Calculated properties

With PBE, we obtain for Li4WO4 (I4/m, No. 87) a conventional cell volume of 190.9 Å³ and a number of atoms in the cell of 18.
Calculations on Sn5C3 (P-43m, No. 215) with r²SCAN yield a conventional cell volume (8 atoms) of 162.7 Å³.
With PBEsol, we obtain for Sr3MoO6 (C2/m, No. 12) a conventional cell volume (Z = 2) of 292.7 Å³.
Calculations on LiPu4Ir3 (I4/mcm, No. 140) with r²SCAN yield a conventional cell volume of 655.4 Å³, a number of atoms in the cell of 32 and a volume per atom of 20.48 Å³.
Calculations on Zr2Nb2Ge3 (C2/m, No. 12) with PET-OMAD-S (machine-learned potential) yield a conventional cell volume (Z = 2) of 251.5 Å³ and a volume per atom of 17.96 Å³.
With PET-OMat-S (machine-learned potential), we obtain for PdNi2Ge4 (R-3m, No. 166) a conventional cell volume (hexagonal axes) of 328.3 Å³, a number of formula units Z of 3 and a volume per atom of 15.63 Å³.
With r²SCAN+rVV10, we obtain for C31H41ClCuN5O (P1, No. 1) a conventional cell volume of 712.0 Å³ and a number of atoms in the cell of 80.
With r²SCAN+D3(BJ), we obtain for C7H4I2O (P21, No. 4) a conventional cell volume of 416.9 Å³ and a number of atoms in the cell of 28.
Calculations on LiAl5O2N4 (Pmc21, No. 26) with r²SCAN yield a conventional cell volume of 246.5 Å³ and a number of formula units Z of 2.
Calculations on MgCd2Se3 (Immm, No. 71) with MACE-MPA-0 (machine-learned potential) yield a conventional cell volume (12 atoms) of 273.9 Å³ and a volume per atom of 22.82 Å³.
Calculations on Ge2InNbO6 (Amm2) with SevenNet-0 (machine-learned potential) yield a conventional cell volume of 297.2 Å³ and a number of atoms in the cell of 20.
Calculations on Ba3In2O6 (I4/mmm, No. 139) with HSE06 yield a conventional cell volume of 380.4 Å³ and a number of atoms in the cell of 22.
With GAM, we obtain for TaTiFe4 (F-43m, No. 216) (remark: doubtful) a conventional cell volume of 325.9 Å³ and a number of formula units Z of 4.
Calculations on Sc6Cu17Al7 (Fm-3m) with r²SCAN yield a conventional cell volume (Z = 4) of 1718 Å³.
With PBEsol, we obtain for VRuAg2 (P4/nmm) a conventional cell volume of 120.1 Å³ and a number of formula units Z of 2.
With r²SCAN, we obtain for EuIrSi3 (I4mm, No. 107) a conventional cell volume (Z = 2) of 176.0 Å³.
With PET-OMat-S (machine-learned potential), we obtain for Rh3Ni (P-6m2, No. 187) (remark: not the ground state) a conventional cell volume (Z = 1) of 53.74 Å³.
Calculations on Mg3Hg3S4Te2 (P3m1, No. 156) with HISS yield a conventional cell volume (12 atoms) of 326.7 Å³ and a volume per atom of 27.23 Å³.
With r²SCAN, we obtain for CaRhAl (Pnma, No. 62) a conventional cell volume of 232.1 Å³, a number of atoms in the cell of 12 and a volume per atom of 19.34 Å³.
With r²SCAN, we obtain for MoSi (P213, No. 198) a conventional cell volume (8 atoms) of 114.7 Å³.
Calculations on LaZrO2N (P212121, No. 19) with HSE06+D3 yield a conventional cell volume of 273.0 Å³ and a number of formula units Z of 4.
With EAM (force field), we obtain for nickel (P63/mmc, No. 194) a conventional cell volume (4 atoms) of 43.74 Å³ and a volume per atom of 10.94 Å³.
With r²SCAN+rVV10, we obtain for MoPt3 (I4/mmm, No. 139) a conventional cell volume (8 atoms) of 120.1 Å³.
Calculations on CuAu-ordered InGaSb2 (P-4m2) with r²SCANh yield a conventional cell volume of 126.6 Å³ and a number of formula units Z of 1.